DFT results

Within DFT-PBEsol, Nb2Co3Ag (space group Ama2) is found to have a unit cell volume (Z = 4) of 326.1 Å³.